PbMn2Cl6 [P-31m, No. 162]
functional: PET-OMat-S (machine-learned potential)
energy of formation: -1.31 eV/atom